Simulation summary

the In0.125Al0.875As0.625Sb0.375/InAlAs (43.75% In) interface, (001) orientation, at the in-plane lattice constant of InP was studied in HSE06+SOC, where its conduction band lineup (In0.4375Al0.5625As measured from In0.125Al0.875As0.625Sb0.375) equals -0.355 eV, its valence band lineup (In0.125Al0.875As0.625Sb0.375 measured from In0.4375Al0.5625As) equals 0.295 eV, its calculated band gap Eg of In0.125Al0.875As0.625Sb0.375 equals 1.588 eV and its calculated band gap Eg of In0.4375Al0.5625As equals 1.528 eV.
Within HSE06+SOC, MgS0.125Te0.875/CdSe0.6875Te0.3125 on MgS0.1875Te0.8125(001) is found to have a conduction band lineup (CdSe0.6875Te0.3125 measured from MgS0.125Te0.875) of -1.425 eV, a valence band lineup (MgS0.125Te0.875 measured from CdSe0.6875Te0.3125) of -0.261 eV, a calculated band gap Eg of MgS0.125Te0.875 of 2.801 eV and a calculated band gap Eg of CdSe0.6875Te0.3125 of 1.114 eV.
Within HSE06+SOC, the InAlAs (18.75% In)/GaPSb (31.25% Sb) interface, (110) orientation, at the in-plane lattice constant of GaAs is found to have a conduction band lineup (GaP0.6875Sb0.3125 measured from In0.1875Al0.8125As) of 0.207 eV, a valence band lineup (In0.1875Al0.8125As measured from GaP0.6875Sb0.3125) of -0.510 eV, a calculated band gap Eg of In0.1875Al0.8125As of 1.779 eV and a calculated band gap Eg of GaP0.6875Sb0.3125 of 1.477 eV.
Within HSE06+SOC, the AlAsP (12.5% P)/AlAs interface, (001) orientation, at the in-plane lattice constant of GaAs is found to have a conduction band lineup (AlAs measured from AlAs0.875P0.125) of 0.0507 eV, a valence band lineup (AlAs0.875P0.125 measured from AlAs) of -0.0530 eV, a calculated band gap Eg of AlAs0.875P0.125 of 1.97 eV and a calculated band gap Eg of AlAs of 1.97 eV.
the Sr0.5Pb0.5TiO3/K0.5Na0.5TaO3 interface, (001) orientation, at the in-plane lattice constant of SrTiO3 was studied in a dielectric-dependent hybrid+SOC (remark: this method failed a lab check: barrier for electrons), where its conduction band lineup (K0.5Na0.5TaO3 measured from Sr0.5Pb0.5TiO3) equals 0.123 eV.
Within HSE06+SOC, the MgSSe (6.25% Se)/HgZnS (62.5% Hg) interface, (001) orientation, at the in-plane lattice constant of GaAs is found to have a conduction band lineup (Hg0.625Zn0.375S measured from MgS0.9375Se0.0625) of -1.957 eV, a valence band lineup (MgS0.9375Se0.0625 measured from Hg0.625Zn0.375S) of -1.176 eV, a calculated band gap Eg of MgS0.9375Se0.0625 of 4.348 eV and a calculated band gap Eg of Hg0.625Zn0.375S of 1.215 eV.
Within HSE06+SOC, the CdSSe (68.75% Se)/CdSe interface, (001) orientation, at the in-plane lattice constant of ZnTe is found to have a conduction band lineup (CdSe measured from CdS0.3125Se0.6875) of -0.025 eV, a valence band lineup (CdS0.3125Se0.6875 measured from CdSe) of -0.117 eV, a calculated band gap Eg of CdS0.3125Se0.6875 of 1.523 eV and a calculated band gap Eg of CdSe of 1.381 eV.
Within HSE06+SOC, the Zn0.4375Cd0.5625S0.75Te0.25/In0.4375Ga0.5625As0.8125Sb0.1875 interface, (110) orientation, at the in-plane lattice constant of InP (remark: this method failed a lab check: barrier for electrons) is found to have a conduction band lineup (In0.4375Ga0.5625As0.8125Sb0.1875 measured from Zn0.4375Cd0.5625S0.75Te0.25) of -0.143 eV.
Within HSE06+SOC, Si/Ge0.9375Sn0.0625 on Si0.84375Ge0.15625(001) is found to have a conduction band lineup (Ge0.9375Sn0.0625 measured from Si) of 0.449 eV, a valence band lineup (Si measured from Ge0.9375Sn0.0625) of -1.12 eV, a calculated band gap Eg of Si of 1.03 eV and a calculated band gap Eg of Ge0.9375Sn0.0625 of 0.356 eV.
Within a dielectric-dependent hybrid+SOC, the KTa0.5Nb0.5O3/AgTaO3 interface, (001) orientation, at the in-plane lattice constant of SrTiO3 (remark: this method failed a lab check: barrier for electrons) is found to have a conduction band lineup (AgTaO3 measured from KTa0.5Nb0.5O3) of 0.570 eV.
the SrZrO3/Ba0.5Pb0.5TiO3 interface, (001) orientation, at the in-plane lattice constant of YInO3 was studied in a dielectric-dependent hybrid+SOC (remark: this method failed a lab check: barrier for electrons), where its conduction band lineup (Ba0.5Pb0.5TiO3 measured from SrZrO3) equals -1.925 eV.
Within HSE06+SOC, the In0.0625Al0.8125Ga0.125N/AlGaN (93.75% Al) interface, (0001) orientation, at the in-plane lattice constant of AlN is found to have a conduction band lineup (Al0.9375Ga0.0625N measured from In0.0625Al0.8125Ga0.125N) of 0.520 eV, a calculated band gap Eg of In0.0625Al0.8125Ga0.125N of 4.742 eV and a calculated band gap Eg of Al0.9375Ga0.0625N of 5.474 eV.
the CdSe/HgCdSe (43.75% Hg) interface, (001) orientation, at the in-plane lattice constant of Zn0.125Cd0.875Se was studied in HSE06+SOC, where its conduction band lineup (Hg0.4375Cd0.5625Se measured from CdSe) equals -0.526 eV, its valence band lineup (CdSe measured from Hg0.4375Cd0.5625Se) equals -0.257 eV, its calculated band gap Eg of CdSe equals 1.37 eV and its calculated band gap Eg of Hg0.4375Cd0.5625Se equals 0.591 eV.
Al0.1875Ga0.8125As/AlAs on AlAs0.25P0.75(001) was studied in HSE06+SOC, where its conduction band lineup (AlAs measured from Al0.1875Ga0.8125As) equals -0.409 eV, its valence band lineup (Al0.1875Ga0.8125As measured from AlAs) equals 0.500 eV, its calculated band gap Eg of Al0.1875Ga0.8125As equals 1.66 eV and its calculated band gap Eg of AlAs equals 1.75 eV.
the GaAsP (31.25% P)/In0.4375Ga0.5625As0.0625P0.9375 interface, (001) orientation, at the in-plane lattice constant of GaAs was studied in HSE06+SOC, where its conduction band lineup (In0.4375Ga0.5625As0.0625P0.9375 measured from GaAs0.6875P0.3125) equals -0.00168 eV, its valence band lineup (GaAs0.6875P0.3125 measured from In0.4375Ga0.5625As0.0625P0.9375) equals 0.334 eV, its calculated band gap Eg of GaAs0.6875P0.3125 equals 1.55 eV and its calculated band gap Eg of In0.4375Ga0.5625As0.0625P0.9375 equals 1.88 eV.
the GaN/AlGaN (25% Al) interface, (0001) orientation, at the in-plane lattice constant of GaN was studied in HSE06+SOC, where its conduction band lineup (Al0.25Ga0.75N measured from GaN) equals 0.278 eV, its calculated band gap Eg of GaN equals 3.223 eV and its calculated band gap Eg of Al0.25Ga0.75N equals 3.683 eV. In experiments on the interface of GaN with Al0.25Ga0.75N, the conduction band offset is 0.36 eV (in size).
the In0.1875Al0.75Ga0.0625As/GaAs interface, (001) orientation, at the in-plane lattice constant of GaAs was studied in HSE06+SOC, where its conduction band lineup (GaAs measured from In0.1875Al0.75Ga0.0625As) equals -0.178 eV, its valence band lineup (In0.1875Al0.75Ga0.0625As measured from GaAs) equals -0.358 eV, its calculated band gap Eg of In0.1875Al0.75Ga0.0625As equals 1.84 eV and its calculated band gap Eg of GaAs equals 1.30 eV.
Al0.5625Ga0.4375As/In0.6875Ga0.3125As0.3125P0.6875 on GaAs(001) was studied in HSE06+SOC, where its conduction band lineup (In0.6875Ga0.3125As0.3125P0.6875 measured from Al0.5625Ga0.4375As) equals -0.513 eV, its valence band lineup (Al0.5625Ga0.4375As measured from In0.6875Ga0.3125As0.3125P0.6875) equals -0.156 eV, its calculated band gap Eg of Al0.5625Ga0.4375As equals 1.96 eV and its calculated band gap Eg of In0.6875Ga0.3125As0.3125P0.6875 equals 1.29 eV.
InAs/In0.5Al0.1875Ga0.3125As0.25P0.1875Sb0.5625 on Al0.25Ga0.75Sb(110) was studied in HSE06+SOC, where its conduction band lineup (In0.5Al0.1875Ga0.3125As0.25P0.1875Sb0.5625 measured from InAs) equals 0.606 eV, its valence band lineup (InAs measured from In0.5Al0.1875Ga0.3125As0.25P0.1875Sb0.5625) equals -0.293 eV, its calculated band gap Eg of InAs equals 0.224 eV and its calculated band gap Eg of In0.5Al0.1875Ga0.3125As0.25P0.1875Sb0.5625 equals 0.538 eV.
the YInO3/Ba0.5Pb0.5SnO3 interface, (001) orientation, at the in-plane lattice constant of Ba0.5Pb0.5SnO3 was studied in a dielectric-dependent hybrid+SOC (remark: this method failed a lab check: barrier for electrons), where its conduction band lineup (Ba0.5Pb0.5SnO3 measured from YInO3) equals -1.683 eV.
Within HSE06+SOC, the InGaN (18.75% In)/InAlN (18.75% In) interface, (0001) orientation, at the in-plane lattice constant of GaN is found to have a conduction band lineup (In0.1875Al0.8125N measured from In0.1875Ga0.8125N) of 0.857 eV, a calculated band gap Eg of In0.1875Ga0.8125N of 2.385 eV and a calculated band gap Eg of In0.1875Al0.8125N of 3.668 eV.
the BaSnO3/LaInO3 interface, (001) orientation, at the in-plane lattice constant of LaInO3 was studied in a dielectric-dependent hybrid+SOC (remark: this method failed a lab check: barrier for electrons), where its conduction band lineup (LaInO3 measured from BaSnO3) equals 2.290 eV. In the lab, the interface of BaSnO3 with LaInO3 (perovskite) shows a conduction band offset of 1.6 eV (in size, approximate).
the Al0.5Ga0.5As0.625Sb0.375/MgS0.3125Se0.4375Te0.25 interface, (110) orientation, at the in-plane lattice constant of InP was studied in HSE06+SOC (remark: this method failed a lab check: barrier for electrons), where its conduction band lineup (MgS0.3125Se0.4375Te0.25 measured from Al0.5Ga0.5As0.625Sb0.375) equals 0.118 eV.
the MgTe/CdTe interface, (001) orientation, at the in-plane lattice constant of CdS0.1875Te0.8125 was studied in HSE06+SOC, where its conduction band lineup (CdTe measured from MgTe) equals -1.02 eV, its valence band lineup (MgTe measured from CdTe) equals -0.747 eV, its calculated band gap Eg of MgTe equals 3.01 eV and its calculated band gap Eg of CdTe equals 1.25 eV.
the Sr0.5Pb0.5ZrO3/BiInO3 interface, (001) orientation, at the in-plane lattice constant of BiInO3 was studied in a dielectric-dependent hybrid+SOC (remark: this method failed a lab check: barrier for electrons), where its conduction band lineup (BiInO3 measured from Sr0.5Pb0.5ZrO3) equals -0.923 eV.
Within HSE06+SOC, In0.875Ga0.125Sb/InSb on InSb(001) (remark: a layer has next to no gap) is found to have a conduction band lineup (InSb measured from In0.875Ga0.125Sb) of 0.063 eV, a valence band lineup (In0.875Ga0.125Sb measured from InSb) of 0.038 eV, a calculated band gap Eg of In0.875Ga0.125Sb of -0.024 eV and a calculated band gap Eg of InSb of 0.077 eV.
YScO3/BiSc0.75In0.25O3 on AgNbO3(001) was studied in a dielectric-dependent hybrid+SOC (remark: this method failed a lab check: barrier for electrons), where its conduction band lineup (BiSc0.75In0.25O3 measured from YScO3) equals -2.196 eV.
Within HSE06+SOC, AlSb/Zn0.9375Cd0.0625Te on AlSb(110) (remark: this method failed a lab check: barrier for electrons) is found to have a conduction band lineup (Zn0.9375Cd0.0625Te measured from AlSb) of -0.107 eV.
the In0.25Al0.125Ga0.625N/AlGaN (62.5% Al) interface, (0001) orientation, at the in-plane lattice constant of GaN was studied in HSE06+SOC, where its conduction band lineup (Al0.625Ga0.375N measured from In0.25Al0.125Ga0.625N) equals 1.257 eV, its calculated band gap Eg of In0.25Al0.125Ga0.625N equals 2.449 eV and its calculated band gap Eg of Al0.625Ga0.375N equals 4.310 eV.
GaAs0.25P0.75/In0.25Al0.75P on AlAs0.4375P0.5625(001) was studied in HSE06+SOC, where its conduction band lineup (In0.25Al0.75P measured from GaAs0.25P0.75) equals -0.312 eV, its valence band lineup (GaAs0.25P0.75 measured from In0.25Al0.75P) equals 0.581 eV, its calculated band gap Eg of GaAs0.25P0.75 equals 1.932 eV and its calculated band gap Eg of In0.25Al0.75P equals 2.200 eV.
the Ge/GaAsSb (50% Sb) interface, (110) orientation, at the in-plane lattice constant of In0.1875Al0.125Ga0.6875As was studied in HSE06+SOC (remark: this method failed a lab check: barrier for electrons), where its conduction band lineup (GaAs0.5Sb0.5 measured from Ge) equals 0.320 eV.
Within a dielectric-dependent hybrid+SOC, the LaAl0.5Ga0.5O3/SrZr0.25Ti0.75O3 interface, (001) orientation, at the in-plane lattice constant of LaAl0.5Ga0.5O3 (remark: this method failed a lab check: barrier for electrons) is found to have a conduction band lineup (SrZr0.25Ti0.75O3 measured from LaAl0.5Ga0.5O3) of -2.353 eV.